First-principles data

DFT (r2SCAN) predicts that rock-salt zirconium carbide (ε_biax = +0.75% in the (001) plane) has an electron-phonon resistivity at 300 K of 19.2 μΩ·cm. Experiment gives unstrained ZrC (cubic, Fm-3m) a resistivity of 63 μΩ cm.
DFT (r2SCAN) gives SrMgGe [Pnma] a low-frequency dielectric constant of 28.0.
DFT (PBEsol) predicts that hexagonal lanthanum bromide has a density ρ of 5.201 g/cc, an avg. NN distance rNN of 3.063 Å, an a of 7.920 Å, a lattice parameter c of 4.450 Å and a ⟨d⟩ from the Br site to its 3 NNs of 3.087 Å. In experiments on it, the density is 5.06 g/cm³ and a = 7.97, c = 4.51 Å (Y(OH)3 type).
r2SCAN+D4 gives ordered GeI₀.₅Cl₃.₅ [Cm] a net spin moment of 0.00 μ_B/atom.
DFT (r2SCAN) gives CeNiGa₂ [Cmcm] a calculated energy band gap of 0.00 eV.
DFT (r2SCAN) predicts that La₃Al [Cmcm] has a mean atomic volume of 32.3 Å³/atom.
DFT (PBEsol) gives half-Heusler ZrPdSn a conduction-band effective mass of 0.52 m_e.
rev-vdW-DF2 gives ordered K₀.₅Na₀.₅H [Fd3̄m] an E_form of -0.24 eV atom⁻¹.
hybrid DFT (HSE06) predicts that Na₂BiCuCl₆ [R3] has a calculated energy band gap of 3.76 eV.
PBE+D3(BJ) predicts that a two-dimensional crystal of ordered GaTe₀.₅Se₀.₅ [R3m] (1L) has a cleavage energy Ecl of 0.31 J/m^2.
DFT (r2SCAN) gives CsTi₂Cu₂As₃ [P4̄m2] an E_form of -0.59 eV atom⁻¹.
DFT (r2SCAN) gives PtSbF₈ [P1̄] (remark: the magnetic order is undecided) a maximum local moment m_max of 0.45 Bohr magnetons, a magnetisation μ0M of 0.08 T and an energetic preference for ferromagnetism over the lowest-lying alternative ordering of 0.0 meV per magnetic atom.
DFT (r2SCAN) predicts that Fe₃Co₄Cu [Im3̄m] has a net spin moment of 2.00 μ_B/atom.
r2SCAN+rVV10 predicts that Zn(NH₂)Cl [I2₁2₁2₁] has a net spin moment of 0.00 μ_B/atom.
DFT (PBEsol) gives ordered In₀.₇₅Ga₀.₂₅P [Pm] a Debye characteristic temperature from elastic data of 316.8 K.
DFT (r2SCAN) gives Cu₄TiS₄ [I4̄2m] (spin-unpolarized) an E_form of -0.73 eV atom⁻¹.